PBE predicts that Sr2HfTiO6 in I4/m has a unit cell volume of 261.1 Å³, a number of atoms in the cell of 20 and a volume per atom of 13.05 Å³.

PBEsol gives CsCl-type MgY a unit cell volume (Z = 1) of 53.08 Å³.

LDA gives Ti2Ni in I4/mcm a unit-cell volume of 166.2 Å³ and a number of formula units Z of 4.

PBEsol gives GaGe3Ti2 in Amm2 a unit-cell volume (12 atoms) of 186.4 Å³.

r2SCAN predicts that CoFe3Zr2 in R-3m has a volume of the conventional unit cell (hexagonal axes, Z = 3) of 266.0 Å³.

SevenNet-0 (machine-learned potential) predicts that COZr2 in R-3m has a conventional cell volume (hexagonal axes, Z = 3) of 153.0 Å³ and a volume per atom of 12.75 Å³.

r2SCAN gives IrTa8 in R-3 a cell volume (hexagonal axes) of 470.9 Å³, a number of atoms in the cell of 27 and a volume per atom of 17.44 Å³.

PBEsol predicts that Cl3IIn2RbTl in Pm has a volume of the unit cell (Z = 1) of 280.8 Å³.